* glassy Al₂O₃-doped SiO₂ (22.7 mol% Al₂O₃): r2SCAN+rVV10 (remark: a learned potential made the glass) vibrational entropy at 300 K 1.72 k_B per atom, zero point energy EZP 99.8 meV per atom
* NaLiAg₂Cl₆ (sodium lithium silver chloride) (C2/c, No. 15): r2SCAN+rVV10 formation energy relative to the convex hull 75 meV per atom, cohesive energy of the solid 2.82 eV per atom, density of states at the Fermi level 0.14 per eV per atom, γ_band 3.3 mJ/(mol K²), calculated density 3.20 g/cc